Formula  Space group  Case  Method  Remark  Result
(010) Bi$_{3}$Ag surface  Imm2, orthorhombic  -  r2SCAN  -  energy of hydrogen adsorption with the regularized-restored SCAN (r²SCAN) functional 0.56 eV
CdAg$_{2}$SiSeS$_{3}$  Cm, monoclinic  -  HSE06  -  enthalpy of formation -0.54 eV atom⁻¹
K2(H6TeO6)(SeO4)  C2/c  -  r2SCAN  -  heat capacity per unit mass at constant volume and 298 K 0.657 J g⁻¹ K⁻¹
TiULaO$_{6}$  P$\bar{3}$1c, trigonal  -  r²SCAN+U  -  mean Bader charge on lanthanum atoms 2.28 e; mean Bader charge on uranium atoms 2.81 e; mean Bader charge on titanium atoms 2.37 e; mean Bader charge on oxygen atoms -1.24 e
AlYLu₂O₆  No. 148  -  PBEsol  -  enthalpy of formation -3.40 eV atom⁻¹
BaPdP$_{2}$O$_{8}$  C2/m, monoclinic  -  r2SCAN  -  ΔE$_{hull}$ 2 meV per atom; cohesive energy 5.14 eV atom⁻¹; mass density 4.47 g/cm^3
GaAg$_{2}$NaF$_{8}$  C2/m, monoclinic  -  r2SCAN  -  first-neighbor distance r(Ga–F) 1.89 Å; first-neighbor distance r(Ag–F) 2.03 Å; first-neighbor distance r(Na–F) 2.20 Å
Al$_{3}$Au$_{5}$Sr  Cmcm, orthorhombic  -  r2SCAN  -  average Bader volume of Sr 20.4 Å3; average Bader volume of Au 27.6 Å3; average Bader volume of Al 7.9 Å3
(10$\bar{1}$1) PtIr surface  R$\bar{3}$m, rhombohedral  9.5 Å film  MGGAC  -  density of electronic states g(E) within roughly 0.2 eV on either side of the Fermi level 1.262 states/eV per atom
zinc-blende BeS  F-43m  interstitial H  r²SCAN with HSE06 band edges  -  0–0 transition energy for hole capture starting from charge state -1 2.08 eV; relaxation energy for hole capture in charge state -1 1.23 eV; mean energy of the phonons coupled to hole capture by a centre of charge -1 36 meV; Huang–Rhys factor (lower bound) for hole capture in the -1 charge state 34.1; classical hole capture barrier (q = -1) 0.15 eV; PL peak position for radiative hole capture by the -1 charge state 0.85 eV
AsTeSe$_{3}$  P2$_{1}$/m, monoclinic  -  HSE06+SOC  -  intrinsic conductivity per unit relaxation time (σ/τ) at T = 300 K 99 ×10¹⁸ per Ω m s; intrinsic conductivity per unit relaxation time (σ/τ) at T = 600 K 97 ×10¹⁸ per Ω m s; intrinsic conductivity per unit relaxation time (σ/τ) at T = 900 K 96 ×10¹⁸ per Ω m s
PdNb$_{8}$Ge$_{2}$Sb$_{4}$  I$\bar{4}$2m, tetragonal  -  r2SCAN  -  resistivity–mean free path product along the worst axis 23.5 ×10⁻¹⁶ Ω m²
ordered Mg$_{0.5}$Hg$_{0.5}$Te  P3m1, trigonal  -  r²SCAN+rVV10  -  bandgap pressure coefficient α$_{P}$ 68.3 meV/GPa; calculated band-gap deformation potential dE_g/d ln V -2.76 eV; calculated rate of change of the minimum vertical gap with the natural logarithm of volume -2.76 eV; hydrostatic bulk modulus 40.5 GPa
Ti6Rh2N  P21/c  -  r2SCAN  -  interstitial electron count per f.u. 0.11
AlY$_{3}$O$_{6}$  Cmc2$_{1}$, orthorhombic  magnesium incorporated on the aluminum sublattice (Mg$_{Al}$)  r²SCAN with HSE06 band edges  further charges may be stable  free-to-bound emission linewidth at 300 K (electron capture in charge state 0) 0.78 eV
ZnMn2SiS5  Pmn21  -  r²SCAN+rVV10  -  enthalpy of formation -0.94 eV atom⁻¹